Simulation summary

r2SCAN+rVV10 gives hexagonal V2AlC(0001)/half-Heusler ZrCoBi(110) (remark: this method failed a lab check: work of separation) an interface separation energy of 3.73 J m-2.

r2SCAN gives Y2Ni4InSi3 (P-4m2, tetragonal) an elastic shear modulus of 60.5 GPa, a tensile modulus of 158 GPa, a Poisson's coefficient ν of 0.31, a mass density of 6.45 g cm⁻³, a bulk modulus of 137 GPa and a universal anisotropy of 0.20.

PBEsol gives AgHS (Pmc2_1, orthorhombic) a me* of 0.33 m_0.

N12-SX gives Ba2InO3Br(100) surface (P4/nmm, tetragonal) (10.6 Å film) a computed smallest direct gap of 2.714 eV.

HSE06+SOC predicts that electrons in alpha-Ga4GeO8 (C2/m) has a maximum power factor divided by relaxation time at 300 K of 2.2 ×10¹⁰ W/(m K² s), a maximum power factor divided by relaxation time at 600 K of 6.2 ×10¹⁰ W/(m K² s) and a maximum power factor divided by relaxation time at 900 K of 11 ×10¹⁰ W/(m K² s).

r2SCAN gives La2Tm3Ru2(111) surface (P-1, triclinic) a vacuum work function of 2.5 eV.

r2SCAN predicts that Y3Pd3Zn8 (Immm, orthorhombic) has a computed band-gap energy of 0.0 eV.

PBEsol predicts that Li3SbSe4 (P-43m, cubic) has a V/N of 31 Å3/atom.

vdW-DF3-opt2 gives IrGaGe (F-43m, cubic) (on the lattice of CoGaGe) a lowest q = 0 optical phonon frequency ν_opt (minus sign if imaginary) of 237.1 cm⁻¹.

r2SCAN gives Y2Pd4GeSi3 (P-4m2) an EFG Vzz (Y) of 2.74 ×10²¹ V/m², a ηQ(Y) of 0.20, an EFG Vzz (Ge) of -8.76 ×10²¹ V/m², a ηQ(Ge) of 0.00, an absolute value of eQV_zz/h at the germanium nucleus of 41.5 MHz and a highest NQR transition frequency for Ge of 6.92 MHz.

r2SCAN gives VMnB4 (I-4m2, tetragonal) an optical dielectric constant (real part, 633 nm) of 1.3 and an imaginary part of the relative permittivity at 633 nm of 24.

r2SCAN predicts that AgBi3S5(001) surface (C2/m, monoclinic) (outermost layer a half layer of Ag, subsurface S) has a computed Eg,surf of 0.74 eV.

r2SCAN+rVV10 with HSE06 band edges predicts that interstitial Ga in chalcopyrite CuGaTe2 (I-42d) (in the growth that favours it most) has an E_form at the VBM (q = +1) of 1.45 eV, an E_form at the VBM (q = 0) of 2.68 eV, an E_form at the VBM (q = -1) of 4.06 eV, an E_form at the VBM (q = -2) of 5.75 eV and an E_form at the VBM (q = -3) of 7.48 eV.

r2SCAN shifted to the HSE06 gap gives Sr2SiF8 (C2/m) a refractive index along the b axis at 589 nm of 1.41, a refractive index n for 589 nm light polarised at 31° to the c axis of 1.43 and a refractive index at 589 nm in a direction 51° from the a axis of 1.43.

r2SCAN+U predicts that Sr2CoRhO5 (Cmc2_1, orthorhombic) has a distance to the convex hull of 59 meV/atom and a mass density of 5.99 g cm⁻³.

r2SCAN+SOC gives mobile holes (h⁺) in ZnGeN2 (P2_1/c, monoclinic) a Seebeck coefficient S at T = 300 K and doping concentration 1e+18 cm⁻³ of 627 uV/K, a Seebeck coefficient S at T = 300 K and doping concentration 1e+19 cm⁻³ of 429 uV/K, a Seebeck coefficient S at T = 300 K and doping concentration 1e+20 cm⁻³ of 236 uV/K and a Seebeck coefficient S at T = 300 K and doping concentration 1e+21 cm⁻³ of 84 uV/K.

SevenNet-l3i5 (machine-learned potential) predicts that BeMg3Te2S2 (Cm, monoclinic) has a V/N of 25 Å3/atom.

r2SCAN gives MoAl4 (Cm) (remark: without LO-TO splitting) an ω_max(Γ) of 432 cm⁻¹.

r2SCAN+D4 predicts that Cu2O3 (Fdd2, orthorhombic) (remark: doubtful) has a direction-averaged hole mass mh (harmonic mean) of 6.922 m_0.

HSE06 gives Rb2TeOF4 (Cmcm) a computed Eg^dir of 6.65 eV, a computed SOC-corrected band gap of 6.50 eV and a computed direct band gap with SOC of 6.58 eV.

r2SCAN+rVV10 predicts that TaMoSe2S2 (P-6m2) has an interband part of Im ε(ω) at a photon energy of 0.5 eV of 0.88, an interband part of Im ε(ω) at a photon energy of 0.75 eV of 2.1, an interband part of Im ε(ω) at a photon energy of 1 eV of 1.1, an interband part of Im ε(ω) at a photon energy of 1.25 eV of 1.5, an interband part of Im ε(ω) at a photon energy of 1.5 eV of 1.9 and an interband part of Im ε(ω) at a photon energy of 2 eV of 4.1.

HSE06+SOC gives n-type conduction in Bi2Te3 (P-3m1, trigonal) a Seebeck coefficient S at T = 600 K and doping concentration 1e+18 cm⁻³ of -60 uV/K, a Seebeck coefficient S at T = 600 K and doping concentration 1e+19 cm⁻³ of -107 uV/K and a Seebeck coefficient S at T = 600 K and doping concentration 1e+20 cm⁻³ of -64 uV/K.

LDA gives Pd2AgZn (P4/mmm, tetragonal) a V/N of 14 Å3/atom.

HSE06 gives Ni2CoSi (F-43m) (remark: without LO-TO splitting) an ω_max(Γ) of 308 cm⁻¹.